We ran SevenNet-l3i5 (machine-learned potential) on Cu6AlGe (space group Pmm2) and found that its cell volume (Z = 1) is 100.7 Å³.

When CrRu2Rh6 (space group C2/m) is calculated with HSEsol, the conventional cell volume (18 atoms) is 232.3 Å³.

When Ta5V2 (space group R-3m) is calculated with DFT-PBEsol, the conventional cell volume (hexagonal axes, Z = 3) is 343.6 Å³.

We ran DFT (r2SCAN) on Rb2ZrSi3O9 (space group P63/m) and found that its unit cell volume (Z = 2) is 443.7 Å³ and its volume per atom is 14.79 Å³.

When Zn4Se3S (space group P-43m) is calculated with DFT-PBEsol, the cell volume is 177.4 Å³ and the number of formula units Z is 1.

We ran DFT-PBEsol on Sc2HfIn (space group P4/mmm) and found that its unit cell volume is 87.94 Å³ and its number of atoms in the cell is 4.

We ran HSE03 on WN2 (space group R-3m) and found that its cell volume V (hexagonal axes) is 86.69 Å³ and its number of atoms in the cell is 9.

We ran hybrid DFT (HSE06) on LaGe2NbO8 (space group I-4) and found that its unit cell volume is 269.6 Å³, its number of atoms in the cell is 24 and its volume per atom is 11.23 Å³.

When La2SeSTe4 (space group Amm2) is calculated with rVV10, the unit cell volume (16 atoms) is 487.5 Å³.

When Cs2Rb2HgBi2 (space group R-3m) is calculated with r2SCAN+SOC, the cell volume V (hexagonal axes) is 1154 Å³ and the number of formula units Z is 3.

When Ir3BSb (space group P-1) is calculated with r2SCAN+rVV10, the volume of the unit cell is 1242 Å³ and the number of formula units Z is 16.

When Ti5AuIn4 (space group P4/mmm) is calculated with DFT-PBEsol, the unit cell volume is 179.7 Å³ and the number of formula units Z is 1.

When La3TiO4Cl5 (space group Pnma) is calculated with r2SCAN+D3(BJ), the cell volume (52 atoms) is 997.3 Å³ and the volume per atom is 19.18 Å³.

We ran DFT (r2SCAN) on Zr2VS4 (space group C2/m) and found that its unit cell volume is 267.1 Å³ and its number of atoms in the cell is 14.

When AgLiCl2 (space group R-3m) is calculated with PET-MAD-S 1.6 (machine-learned potential), the cell volume (hexagonal axes) is 231.6 Å³ and the number of atoms in the cell is 12.

We ran DFT-PBEsol on Pd2PtAl2 (space group C2) and found that its unit cell volume is 300.5 Å³ and its number of formula units Z is 4.

We ran DFT (r2SCAN) on FePt4Pd4 (space group I4/mmm) and found that its conventional cell volume is 267.5 Å³ and its number of formula units Z is 2.

When GaNbO4 (space group Pnc2) is calculated with DFT-PBEsol, the unit cell volume (Z = 2) is 127.4 Å³ and the volume per atom is 10.62 Å³.

When Pt2NiSn (space group P4/mmm) is calculated with SevenNet-l3i5 (machine-learned potential), the unit cell volume (4 atoms) is 62.66 Å³.

We ran r2SCAN+U on LiSrUBr6 (space group P-31c) and found that its unit-cell volume is 606.1 Å³ and its number of formula units Z is 2.

When Ca2Zn4AlSn3 (space group C222) is calculated with MACE-MPA-0 (machine-learned potential), the volume of the conventional unit cell (Z = 2) is 453.3 Å³.

We ran SevenNet-0+D3(BJ) (machine-learned potential) on MgAl2S4 (space group R-3m) and found that its unit cell volume (hexagonal axes) is 426.2 Å³ and its number of formula units Z is 3.

When MnGeF8 (space group C2/m) is calculated with r2SCAN+U, the unit-cell volume is 238.8 Å³ and the number of atoms in the cell is 20.

When HfZr (space group P-6m2) is calculated with DFT-PBEsol, the volume of the conventional unit cell is 44.09 Å³ and the number of formula units Z is 1.

When La2Ti2O7 (space group P21) is calculated with optB86b-vdW, the unit cell volume (Z = 4) is 557.0 Å³ and the volume per atom is 12.66 Å³.

When Ba2Hg3As2O2 (space group I4/mmm) is calculated with PET-OMat-S (machine-learned potential), the conventional cell volume is 417.1 Å³ and the number of formula units Z is 2.

When Pt3BiSb2 (space group Cmcm) is calculated with SOGGA11, the unit cell volume is 513.4 Å³ and the number of formula units Z is 4.

We ran HISS on VFe4AlSi2 (space group R-3m) and found that its unit cell volume (hexagonal axes) is 247.8 Å³, its number of formula units Z is 3 and its volume per atom is 10.33 Å³.

When Cu3Co (space group R-3m) is calculated with DFT (r2SCAN), the unit cell volume (hexagonal axes) is 137.9 Å³ and the number of formula units Z is 3.

We ran DFT (r2SCAN) on Ba5Y8Zn4O21 (space group I4/m) and found that its unit cell volume is 1081 Å³ and its number of atoms in the cell is 76.

We ran DFT (r2SCAN) on Sr3Sn2O7 (space group I4/mmm) and found that its cell volume V is 341.3 Å³ and its number of formula units Z is 2.

When NaTaO3 (space group Amm2) is calculated with DFT (r2SCAN), the unit-cell volume (Z = 2) is 123.0 Å³ and the volume per atom is 12.30 Å³.